Calculated properties

| compound | space group | system | theory | result |
|---|---|---|---|---|
| Bi2Sn3Te6 | R3m | - | HSE06 | calculated Eg (with SOC) 0.00 eV |
| In4PbBi3(2 1 3) | I4/mcm | - | r²SCAN+rVV10 | specific surface energy 0.49 J/m^2 |
| Co3Ga4 | R-3m | - | r2SCAN | mean on-site interatomic force constant (IFC) for Co 152 N/m; mean on-site interatomic force constant (IFC) for Ga 135 N/m |
| LiH2C5O4 | P-1 | at T = 300 K | r2SCAN | phonon frequency below which 50% of the heat is carried 51 cm-1 |